We ran r2SCAN on trigonal potassium sulfite in P-3m1 and found that its hole mass (in the ab plane) is 6.7 m_e and its hole mass (along c) is 27 m_e.
When tetragonal potassium magnesium phosphide KMgP in P4/nmm is calculated with r2SCAN, the rms displacement along one axis at 298 K (K) is 0.137 Å, the rms displacement along one axis at 298 K (Mg) is 0.100 Å and the rms displacement along one axis at 298 K (P) is 0.096 Å.
We ran PBEsol on C on the P site (C_P) (site 3 of 5) in monoclinic molybdenum phosphide Mo8P5 in Pm (1/10 substitution) and found that its density of states within about 0.4 eV of the Fermi level is 0.583 states/eV per atom.
We ran r²SCAN+rVV10 on rhombohedral Ho2GeI2 in R-3m and found that its field gradient Vzz (Ge) is 0.189 ×10²¹ V/m², its field gradient's asymmetry (Ge) is 0.00, its quadrupole coupling size (Ge) is 0.896 MHz, its highest NQR line (Ge) is 0.149 MHz, its field gradient Vzz (I) is 0.97 ×10²¹ V/m² and its field gradient's asymmetry (I) is 0.00.